First-principles data

Task: estimate the r2SCAN shifted to the HSE06 gap result for Na₃Tm₂ScSe₆ (#12).
Answer: static index of refraction (electronic only) 2.38, clamped-ion dielectric permittivity ε(∞) 5.65, index of refraction n for 589 nm light 2.54, long-wavelength birefringence 0.149, refractive-index anisotropy at 589 nm 0.210 and direct absorption edge (α = 1 μm⁻¹) 3.29 eV

Task: estimate the r2SCAN+U result for CdCoP₄O₁₂ (#15).
Answer: energy above the ground-state hull 0.0 meV atom⁻¹ and calculated density 3.57 g/cm³

Q: What does r2SCAN give for TiNiRhAu (#47)?
A: The C11 is 312 GPa, the C12 is 178 GPa, the C13 is 166 GPa, the C22 is 309 GPa, the C23 is 145 GPa and the C33 is 322 GPa.

Task: estimate the r2SCAN result for a (101) slab of Ca₂GeO₄ (#55).
Answer: specific surface energy 0.76 J/m2

Q: What does r2SCAN+rVV10 give for RbCdBr₂F (#11)?
A: The b-axis hole mass mh,b is 2.0 m₀ and the effective mass of holes in the c direction is 9.5 m₀.

Task: estimate the a dielectric-dependent hybrid + spin-orbit coupling result for the β-Al₁.₅In₀.₂₅Ga₀.₂₅O₃/β-Al₀.₅In₀.₂₅Ga₁.₂₅O₃ interface, pseudomorphic on β-Al₀.₅In₀.₂₅Ga₁.₂₅O₃(010).
Answer: conduction band offset Ec(β-Al₀.₅In₀.₂₅Ga₁.₂₅O₃) − Ec(β-Al₁.₅In₀.₂₅Ga₀.₂₅O₃) -0.720 eV, calculated band gap Eg of β-Al₁.₅In₀.₂₅Ga₀.₂₅O₃ 6.124 eV and calculated band gap Eg of β-Al₀.₅In₀.₂₅Ga₁.₂₅O₃ 5.135 eV

Q: What does r2SCAN+rVV10 give for MoO₂F₂ (#63)?
A: The energy above the ground-state hull is 0.0 meV atom⁻¹, the cohesive energy per atom is 5.14 eV/atom and the calculated density is 4.37 g/cm³.
As measured, MoO2F2 (phase not stated) has a density of 3.494 g/cm³ (298 K).

Q: What does r2SCAN give for Ir₂CuInB (#123)?
A: The In quadrupolar coupling magnitude is 145 MHz, the highest In NQR frequency is 24.2 MHz, the Vzz(B) is 1.29 ×10²¹ V/m², the asymmetry parameter η of the B EFG tensor is 0.00, the B quadrupolar coupling magnitude is 1.27 MHz and the highest B NQR frequency is 0.634 MHz.

Q: What does r2SCAN+rVV10 give for C₅H₁₂N₂O₃ (#13)?
A: The electron effective mass for density of states calculations is 4.2 m₀, the effective density of states in the conduction band at room temperature is 2.1e+20 cm^-3, the ΔE to next CB is 0.04 eV, the mh* is 4.5 m₀, the valence band DOS mass is 6.2 m₀ and the effective density of states in the valence band at room temperature is 3.9e+20 cm^-3.

Q: What does r2SCAN give for a B-for-Si substitution adjacent to a C-for-Si substitution in β-Si₃N₄ (remark: some electrons of B_Si–C_Si(-4) may be the host's own; B_Si–C_Si(-4) may not be converged)?
A: The transition level ε(3-/4-) measured from the VBM is 4.62 eV.

Task: estimate the r2SCAN+rVV10 with HSE06 band edges result for a S-site vacancy in Bi₃O₂S₃ (#139) (site 4e at 0 0 0.48, in the growth that favours it most).
Answer: E_form at the VBM (q = +2) 0.59 eV, E_form at the VBM (q = +1) 0.45 eV and E_form at the VBM (q = 0) 0.30 eV

Task: estimate the r2SCAN result for B₆P (#166) (at 300 K).
Answer: lattice thermal conductivity 200 W/m·K, lattice thermal conductivity κ_pure of isotopically pure material 230 W/m·K, lattice thermal conductivity including grain-boundary scattering (100 nm grains) 46 W/m·K, lattice heat diffusivity 93 mm²/s, CV per unit volume 2.18 MJ/(m³ K) and heat-capacity-weighted relative anharmonic linewidth (% of phonon frequency) 0.14
Measurements on it find a thermal conductivity of 38 W/(m K) (boron carbide type, polycrystal, 300 K).

Task: estimate the r2SCAN result for SrMgAgZn (#160).
Answer: NN Mg–Ag separation 2.74 Å, NN Mg–Zn separation 2.76 Å and NN Sr–Ag separation 3.16 Å

Q: What does r2SCAN+rVV10 with HSE06 band edges give for tetragonal ZnF₂ (100) covered by tetragonal NbP (001) (remark: this method failed a lab check: a barrier's change between two metals on one substrate)?
A: The Schottky barrier height for electrons is 1.91 eV and the Schottky barrier height for holes is 4.25 eV.

Q: What does r2SCAN give for BaBPO₅ (#152)?
A: The conduction-band effective mass is 0.50 m₀.

Task: estimate the r2SCAN result for Sr3WO6 (R-3).
Answer: bulk modulus B0 103 GPa

Q: What does r2SCAN give for covellite CuS (P63/mmc)?
A: The axial strain εa (%) at a volume strain of 1% is 0.30 and the % change in c per 1% change in cell volume is 0.39.

Q: What does r2SCAN + spin-orbit coupling give for holes in half-Heusler LiZnAs (F-43m)?
A: The thermopower at 900 K for a doping level of 1e+18 cm⁻³ is 627 uV/K, the thermopower at 900 K for a doping level of 1e+19 cm⁻³ is 432 uV/K, the thermopower at 900 K for a doping level of 1e+20 cm⁻³ is 246 uV/K and the thermopower at 900 K for a doping level of 1e+21 cm⁻³ is 104 uV/K.

Q: What does PBEsol give for Ni₄AlSi₃ (#146)?
A: The atomic volume is 11.3 Å^3/atom.

Task: estimate the r2SCAN+rVV10 with HSE06 band edges result for a tetragonal ZnGeP₂ (110)/cubic ZnS (110) heterostructure (remark: not checked against measurements).
Answer: valence band offset Ev(ZnGeP₂) − Ev(ZnS) 1.26 eV and conduction band offset Ec(ZnGeP₂) − Ec(ZnS) -0.27 eV

Q: What does r2SCAN give for the 119Sn Mössbauer spectrum of Sc5ZrSn3 (P63/mcm)?
A: The tin isomer shift referenced to SnO₂ or CaSnO₃ is 1.66 mm/s, the electric quadrupole splitting at the tin nucleus is -0.24 mm/s, the Vzz(Sn) is 2.77 ×10²¹ V/m² and the asymmetry parameter η of the Sn EFG tensor is 0.41.

Q: What does r2SCAN+rVV10 give for MgBeS₂ (#31)?
A: The formation energy from the elements is -1.44 eV/atom.

Task: estimate the r2SCAN result for Sr₂IrPt₃Ga₄ (#115).
Answer: ε2^inter(0.5 eV) 63, ε2^inter(0.75 eV) 69, ε2^inter(1 eV) 39, ε2^inter(1.25 eV) 30, ε2^inter(1.5 eV) 25 and ε2^inter(2 eV) 19

Task: estimate the PBEsol result for CaMgTe2O8 (P-3m1).
Answer: conduction-band effective mass 0.39 m₀

Q: What does r2SCAN give for Ni3Bi2S2 (C2/m)?
A: The ε2^inter(0.5 eV) is 41, the ε2^inter(0.75 eV) is 36, the ε2^inter(1 eV) is 27, the ε2^inter(1.25 eV) is 25, the ε2^inter(1.5 eV) is 24 and the ε2^inter(2 eV) is 17.

Task: estimate the r2SCANh result for AuGaS₂ (#43).
Answer: calculated E_gap 2.59 eV

Task: estimate the PBEsol+DMFT result for Nb₂FeZn₃ (#166).
Answer: largest local d moment surviving at long times in the paramagnet 1.161 μB, max. d-shell μ_inst 2.049 μB and mass enhancement m*/m 1.815

Task: estimate the optB86b-vdW result for CrOCl (#59).
Answer: isotropic modulus of rigidity 30.3 GPa, E (polycrystalline average) 73.9 GPa, ν (polycrystalline) 0.219, elastic tensor component C11 146 GPa, elastic tensor component C12 27.2 GPa and elastic tensor component C13 14.9 GPa

Q: What does r2SCAN give for Sr₃RhTi₂O₉ (#123)?
A: The formation energy from the elements is -2.91 eV/atom.

Task: estimate the r2SCAN result for a neutral B-site vacancy in BiGa₂Al(BO₃)₄ (#5) (site 4c at 0.22 0.28 0.06, B-rich).
Answer: formation energy of the unrelaxed defect 11.25 eV and change in total magnetic moment 1 μB

Task: estimate the r2SCAN result for Sc3GaO (P63/mmc).
Answer: Vzz(Sc) -2.09 ×10²¹ V/m², asymmetry parameter η of the Sc EFG tensor 0.68, Sc quadrupolar coupling magnitude 11.1 MHz, highest Sc NQR frequency 2.27 MHz, Vzz(Ga) 0.84 ×10²¹ V/m² and asymmetry parameter η of the Ga EFG tensor 0.00

Task: estimate the r2SCAN with HSE06 band edges result for a native Cu interstitial in AgCu₂PSe₄ (#121) (remark: further charges may be stable).
Answer: transition level ε(+/-) measured from the VBM 1.03 eV and transition level ε(+/-) measured down from the CBM 0.22 eV